According to DFT (PBEsol), tetragonal ZrNbO4 in P-4m2, tetragonal has a cell volume of 64.07 Å³ and a number of formula units Z of 1.

According to DFT (PBEsol), Cd8SeSTe6 in Cm has a unit-cell volume (32 atoms) of 1026 Å³.

According to HISS, trigonal SrCuO6I in P312, trigonal has a unit-cell volume of 119.8 Å³, a number of formula units Z of 1 and a volume per atom of 13.31 Å³.

According to PET-OMat-S (machine-learned potential), IrPt2 in Immm has a cell volume (6 atoms) of 91.38 Å³ and a volume per atom of 15.23 Å³.

At the MACE-MPA-0 (machine-learned potential) level, trigonal HfV3Nb2N6 in P3m1, trigonal shows a cell volume (Z = 1) of 119.7 Å³.

At the WC level, chalcopyrite CaGeN2 shows a volume of the conventional unit cell (16 atoms) of 209.9 Å³.

At the r2SCAN meta-GGA level, MgIr2Zn5 in P4/mmm shows a volume of the unit cell of 111.3 Å³ and a number of formula units Z of 1.

At the DFT (PBEsol) level, trigonal Mg2ZnP2 in P3m1, trigonal shows a unit cell volume of 90.14 Å³ and a number of formula units Z of 1.

According to r²SCAN-L, rock-salt ThN in Fm-3m has a volume of the unit cell of 138.6 Å³ and a number of atoms in the cell of 8.

According to GFN1-xTB (tight binding), tetragonal Nb8Ru in I4/mmm, tetragonal has a cell volume of 329.6 Å³ and a number of atoms in the cell of 18.

According to GFN1-xTB (tight binding), tetragonal ordered Ge0.75Si0.25 in P-4m2, tetragonal has a unit cell volume (4 atoms) of 94.89 Å³.

According to r²SCAN+D3(BJ), monoclinic C3H9IPb in P2_1/m, monoclinic has a unit cell volume of 360.2 Å³ and a number of atoms in the cell of 28.